Crystal & Symmetry & Case & Theory & Electronic specific heat coefficient [mJ/(mol K²)] \\
\hline
orthorhombic CoNi$_5$ (010) surface & Cmmm & 10.4 Å film & PBEsol+DMFT & 185.22 \\
trigonal Zr$_3$NbGa$_2$C$_2$ & P3m1 & - & PBEsol+DMFT & 7.128 \\
1T-VTe$_2$ & P$\bar{3}$m1 & -0.5% uniaxial strain along [0001] & PBEsol+DMFT & 15.270 \\
orthorhombic HfCoAl$_2$ (001) surface & Cmcm & 6.6 Å film & PBEsol+DMFT & 8.728 \\
CuTi2Sb3 & P-4m2 & - & PBEsol+DMFT & 15.234 \\
trigonal CrWCN (11$\bar{2}$0) surface & P3m1 & 4.2 Å film & PBEsol+DMFT & 14.628 \\
tetragonal PtRhNiAl$_3$ & P4mm & - & PBEsol+DMFT & 4.866 \\
Mn3Cr5Fe3Si5 & R3m & - & PBEsol+DMFT & 123.01 \\
rhombohedral Pd$_4$Tl$_3$ & R$\bar{3}$ & - & PBEsol+DMFT & 5.096 \\
CaCu2AsP & P3m1 & - & PBEsol+DMFT & 6.840 \\
cubic Pd$_2$P (111) surface & Fm$\bar{3}$m & 9.8 Å film & PBEsol+DMFT & 2.832 \\
tetragonal CaRhFeGe$_2$ & I$\bar{4}$m2 & - & PBEsol+DMFT & 13.745 \\
HfV2C2 & Immm & - & PBEsol+DMFT & 4.300 \\
orthorhombic Sc$_3$FeC$_4$ (010) surface & Immm & 6.5 Å film & PBEsol+DMFT & 26.944 \\
tetragonal ZrTi$_4$Co (110) surface & P4/mmm & 4.2 Å film & PBEsol+DMFT & 29.646 \\
hexagonal LaRh$_3$Al$_2$ & P6/mmm & - & PBEsol+DMFT & 8.154 \\